formula & symmetry & functional & result \\
\hline
tetragonal titanium niobium nitride (Ti₃NbN₄) & P4/mmm & PBE & cell volume 79.45 Å³; number of atoms in the cell 8 \\
orthorhombic zirconium scandium silicide (ZrSc₇Si) & Fmm2 & r²SCAN & unit cell volume 812.8 Å³; number of atoms in the cell 36 \\
orthorhombic AgHg intermetallic & Pmma & r²SCAN & cell volume V (Z = 2) 78.40 Å³ \\
tetragonal MoTcRuZn intermetallic & P4/nmm & r²SCAN & volume of the conventional unit cell (8 atoms) 113.8 Å³ \\
monoclinic potassium platinum iridium sulfide (KPt₂IrS₆) & C2/m & r²SCAN & cell volume (Z = 2) 494.4 Å³ \\
Li3CuO2(O2) & Cmcm & PBE & unit-cell volume 298.2 Å³; number of atoms in the cell 32 \\
Pb2SnSTe2 & Imm2 & HSE06 & cell volume (12 atoms) 375.8 Å³; volume per atom 31.32 Å³ \\
LaPaO4 & R-3m & r²SCAN & unit-cell volume (hexagonal axes) 254.7 Å³; number of atoms in the cell 18; volume per atom 14.15 Å³ \\
monoclinic Sc₂ZrTi₃Nb₂C₈ & C2/m & PET-OMAD-S (machine-learned potential) & volume of the conventional unit cell (32 atoms) 353.7 Å³ \\
rhombohedral cesium silver scandium sulfide (CsAgSc₂S₄) & R3̄m & r2SCAN+rVV10 & unit cell volume (hexagonal axes) 533.0 Å³; number of formula units Z 3 \\
tetragonal In₃PAs₂ & I4̄m2 & SevenNet-l3i5 (machine-learned potential) & conventional cell volume 343.2 Å³; number of atoms in the cell 12 \\
Rb2SnI6 & P21/c & r²SCAN & unit cell volume (18 atoms) 799.8 Å³; volume per atom 44.43 Å³ \\
Ga2GeSe & I-42d & M06-SX & unit cell volume 377.6 Å³; number of atoms in the cell 16 \\
orthorhombic lanthanum selenide (LaSe₂) & Immm & optB88-vdW & cell volume V 356.8 Å³; number of atoms in the cell 12 \\
trigonal bismuth indium gallium oxide (BiInGa₂O₆) & P3̄m1 & PBEsol & volume of the conventional unit cell (10 atoms) 124.6 Å³; volume per atom 12.46 Å³ \\
Ti2C & P-3m1 & r²SCAN & unit-cell volume (Z = 1) 39.83 Å³ \\
cubic BP & - & r²SCAN & unit cell volume (8 atoms) 93.09 Å³; volume per atom 11.64 Å³ \\
orthorhombic Sr₃PtAl₂InSn₂ & Amm2 & MACE-MPA-0 (machine-learned potential) & unit cell volume (18 atoms) 478.6 Å³ \\
hexagonal perovskite RbNiCl₃ & - & PET-OMat-S (machine-learned potential) & cell volume 257.1 Å³; number of atoms in the cell 10 \\
tetragonal Ru₃HgSiGe & I4/mmm & PBEsol & unit cell volume 338.4 Å³; number of formula units Z 4 \\
PaCo2Si2 & P4/nmm & r²SCAN & cell volume (Z = 2) 143.1 Å³ \\
monoclinic lanthanum chromium oxide (La₂CrO₆) & C2/c & r²SCAN & cell volume (Z = 4) 513.0 Å³ \\
orthorhombic barium magnesium lanthanum oxide (BaMgLa₂O₅) & Immm & r2SCAN+D3(BJ)-ATM & conventional cell volume (Z = 2) 278.0 Å³ \\
monoclinic Sc₂Zn₃Al intermetallic & Cm & HISS & cell volume V 213.2 Å³; number of formula units Z 2 \\
orthorhombic PdPt₅AlIn intermetallic & Immm & SCAN+rVV10 & unit cell volume 238.0 Å³; number of atoms in the cell 16 \\
monoclinic Co₈Pt₃ intermetallic & C2/m & PET-OMat-S (machine-learned potential) & unit cell volume 270.0 Å³; number of atoms in the cell 22 \\
monoclinic sodium thallium gallium iodide (Na₂TlGa₃I₆) & C2/m & r2SCAN+rVV10 & unit cell volume 852.7 Å³; number of formula units Z 2; volume per atom 35.53 Å³ \\
tetragonal Ca₃ScAu₄ intermetallic & P4/mmm & PBEsol & volume of the conventional unit cell (Z = 1) 173.9 Å³ \\
trigonal hafnium vanadium tantalum silicide (Hf₄VTa₅Si₆) & P3 & PBEsol & unit cell volume (16 atoms) 261.4 Å³ \\
pyrite-type SiP2 & Pa-3 & vdW-DF3-opt2 & unit-cell volume (Z = 4) 188.3 Å³ \\
LiSn(CO3)(PO4) & P21/m & r²SCAN & conventional cell volume (Z = 2) 277.2 Å³; volume per atom 12.60 Å³ \\
orthorhombic barium zinc fluoride (BaZnF₄) & Cmc2₁ & LAK & cell volume 361.0 Å³; number of formula units Z 4 \\